DFT results

Task: estimate the HSE06 with spin-orbit coupling where it matters, at 300 K result for ZnMg13K14H16F26 [P-42m] (carriers: holes).
Answer: valence-band DOS effective mass md* from HSE06 0.88 m0

Task: estimate the HSE06 hybrid DFT result for cubic BAs [F-43m].
Answer: valence-band DOS effective mass md* from HSE06 0.55 m0, p-type Fermi surface complexity factor calculated with the HSE06 hybrid functional 2.1, smallest eigenvalue of the HSE06 hole effective mass tensor 0.33 m0, HSE06-calculated hole mass mh along the highest-mass direction 0.33 m0, smallest HSE06 direct gap between the top two valence bands near the band edge 0.00 eV and assured HSE06 complexity factor for holes 2.1

Task: estimate the HSE06 with spin-orbit coupling where it matters, at 300 K result for Rh2O3 [Pbcn] (carriers: holes).
Answer: valence-band DOS effective mass md* from HSE06 7.44 m0

Q: What does HSE06 with spin-orbit coupling where it matters, at 300 K give for WAs2Te2 [P3m1]?
A: The valence-band DOS effective mass md* from HSE06 is 1.03 m0.